First-principles data

Ti2RuO (P4/nmm) | r2SCAN | net magnetic moment: 0.00 μB per formula unit